DFT results

formula, space group, system, method, Au Mössbauer ΔEQ [mm/s]
AuCu4Mg, F-43m, recoil-free γ-ray resonance absorption by gold-197, r²SCAN, 0.00